First-principles data

PtAg3 (P63/mmc) by PET-OMAD-S (machine-learned potential) -> volume of the conventional unit cell 129.0 Å³, number of formula units Z 2, volume per atom 16.13 Å³
Ti4WC5 (I4/m) by r²SCAN -> volume of the conventional unit cell 202.0 Å³, number of atoms in the cell 20, volume per atom 10.10 Å³
Ba2Pt2O5 (P21/m) by r²SCAN+U -> volume of the conventional unit cell 300.8 Å³, number of formula units Z 2, volume per atom 16.71 Å³
ZnPdO<sub>2</sub> (Pmna) by GGA-PBE -> volume of the conventional unit cell 100.6 Å³, number of formula units Z 2, volume per atom 12.57 Å³
W<sub>3</sub>Re<sub>2</sub> (R-3m) by r²SCAN -> volume of the conventional unit cell (hexagonal axes) 232.0 Å³, number of atoms in the cell 15
CaPdAuSi<sub>2</sub> (F222) by GGA-PBE -> volume of the conventional unit cell (20 atoms) 368.6 Å³
1T-HfSe<sub>2</sub> (P-3m1) by PET-OMat-S+D3(BJ) (machine-learned potential) -> volume of the conventional unit cell 72.80 Å³, number of formula units Z 1
TiTaWMo (Cmm2) by DFT-LDA -> volume of the conventional unit cell 124.6 Å³, number of formula units Z 2
CaLaBiZrO<sub>6</sub> (R3) by r²SCAN -> volume of the conventional unit cell (hexagonal axes) 452.6 Å³, number of formula units Z 3
L12 Fe<sub>3</sub>Ni by PET-OMat-S (machine-learned potential) -> volume of the conventional unit cell 41.78 Å³, number of formula units Z 1
K2PbZrTe4 (P2/m) by r²SCAN -> volume of the conventional unit cell 284.2 Å³, number of formula units Z 1
Tl<sub>5</sub>V<sub>2</sub>Cl<sub>12</sub> (P-1) by r²SCAN+U+rVV10 -> volume of the conventional unit cell (19 atoms) 566.0 Å³, volume per atom 29.79 Å³
Nb7Cr (I4/mmm) by OFR2 -> volume of the conventional unit cell (16 atoms) 269.2 Å³, volume per atom 16.83 Å³
VO (P6<sub>3</sub>mc) by revTPSS -> volume of the conventional unit cell (Z = 2) 40.42 Å³, volume per atom 10.10 Å³
Ag<sub>7</sub>Zn<sub>2</sub>Al<sub>2</sub> (Imm2) by r²SCAN -> volume of the conventional unit cell (Z = 2) 363.7 Å³, volume per atom 16.53 Å³
ZnCoI<sub>4</sub> (I4<sub>1</sub>/a) by r²SCAN+U+rVV10 -> volume of the conventional unit cell (24 atoms) 857.0 Å³
Cs<sub>3</sub>TlF<sub>6</sub> (I4/mmm) by DFT-LDA -> volume of the conventional unit cell 439.6 Å³, number of atoms in the cell 20
Zr<sub>3</sub>AlC<sub>3</sub> (P6<sub>3</sub>/mmc) by r²SCAN -> volume of the conventional unit cell (14 atoms) 197.5 Å³
ZrO<sub>2</sub> (C2/m) by r²SCAN -> volume of the conventional unit cell 357.1 Å³, number of formula units Z 8, volume per atom 14.88 Å³
VO(AsO<sub>4</sub>) (Cc) by r²SCAN -> volume of the conventional unit cell 350.0 Å³, number of atoms in the cell 28, volume per atom 12.50 Å³
Ag<sub>2</sub>BiXeF<sub>11</sub> (C2/c) by r²SCAN+rVV10 -> volume of the conventional unit cell (Z = 4) 937.2 Å³
Sc<sub>3</sub>BO<sub>6</sub> (Pnma) by r²SCAN+rVV10 -> volume of the conventional unit cell (Z = 4) 430.0 Å³
SnSi<sub>2</sub>C<sub>3</sub> (P3m1) by rev-vdW-DF2 -> volume of the conventional unit cell 77.29 Å³, number of formula units Z 1
FrPbF<sub>3</sub> (Pm-3m) by r²SCAN -> volume of the conventional unit cell 114.4 Å³, number of atoms in the cell 5
SmInS<sub>3</sub> (Pmc2<sub>1</sub>) by r²SCAN -> volume of the conventional unit cell 233.5 Å³, number of atoms in the cell 10
AgSbF<sub>2</sub>Br<sub>2</sub> (P4mm) by PBE+D3(BJ) -> volume of the conventional unit cell (6 atoms) 127.4 Å³, volume per atom 21.23 Å³
Na2SnI3Cl (Amm2) by GGA-PBEsol -> volume of the conventional unit cell (Z = 2) 488.7 Å³
Pu2Pd2In (P4/mbm) by PET-OMat-S (machine-learned potential) (remark: not the ground state) -> volume of the conventional unit cell (Z = 2) 227.9 Å³
CaYPt<sub>2</sub> (P4/mmm) by HSEsol+SOC -> volume of the conventional unit cell 82.47 Å³, number of formula units Z 1
CdZn<sub>3</sub>Se<sub>2</sub>Te<sub>2</sub> (R3m) by r²SCAN -> volume of the conventional unit cell (hexagonal axes) 651.0 Å³, number of atoms in the cell 24
Pt<sub>3</sub>PdGeSi<sub>3</sub> (Pm) by optB88-vdW -> volume of the conventional unit cell (Z = 1) 127.0 Å³
GaP (Cmc2<sub>1</sub>) by r²SCAN -> volume of the conventional unit cell (8 atoms) 161.8 Å³, volume per atom 20.22 Å³